Calculated properties

Crystal & Space group & Theory & Remark & Magnetic moment per formula unit [μB] \\
\hline
Ce$_{5}$AsS$_{4}$ & I4/mmm & r2SCAN meta-GGA & - & 3.61 \\
ReWTe4 & P-3m1 & rev-vdW-DF2 & another spin order may be lower & 0.66 \\
MnTa & Pm$\bar{3}$m & r2SCAN meta-GGA & - & 0.00 \\
MgLa$_{3}$ & Pm$\bar{3}$m & GGA-PBE & - & 0.00 \\
In$_{2}$BeSiS$_{4}$ & P$\bar{1}$ & r2SCAN meta-GGA & - & 0.00 \\
MgRuO3 & R-3 & GGA-PBEsol & - & 0.00 \\
ramsdellite titanium dioxide & - & r2SCAN meta-GGA & - & 0.00 \\
Cr$_{2}$NbSe$_{2}$S$_{4}$ & Cm & r2SCAN+rVV10 & another spin order may be lower & 5.15 \\
α-quartz GeO2 & P3221 & HSE06 hybrid DFT & - & 0.00 \\
LiFeSbO4 & Pnma & GGA-PBEsol & not the ground state & 4.17 \\
MnZrO3 & R-3 & SCAN & - & 0.00 \\
Re$_{2}$SCl$_{12}$ & P2$_{1}$/m & r2SCAN+rVV10 & - & 0.00 \\
Al$_{2}$Co$_{3}$Fe & P$\bar{3}$m1 & r2SCAN meta-GGA & - & 5.11 \\
Ir2MnY2 & Immm & r2SCAN meta-GGA & - & 0.00 \\
Sr2Rh4Bi3Sb & P-4m2 & r2SCAN meta-GGA & - & 0.00 \\
potassium dithiomolybdate & C2/m & GGA-PBE & - & 0.00 \\
Rh2Si2Tb & I4/mmm & GGA-PBE & 4f moments left out & 0.00 \\
GaZr$_{3}$C & Pm$\bar{3}$m & r2SCAN meta-GGA & - & 0.00 \\
ZrCe$_{3}$K$_{4}$S$_{8}$ & R$\bar{3}$m & r2SCAN+rVV10 & - & 4.0 \\
Mn$_{4}$CaO$_{8}$ & P$\bar{1}$ & r2SCAN meta-GGA & - & 0.00 \\
zinc titanium nitride & Pmc2$_{1}$ & r2SCAN meta-GGA & - & 0.00 \\
YSc3(BO3)4 & R32 & r2SCAN meta-GGA & - & 0.00 \\
Ti3InC2 & P63/mmc & r2SCAN meta-GGA & - & 0.00 \\
BaP & P$\bar{6}$2m & r2SCAN+rVV10 & - & 0.00 \\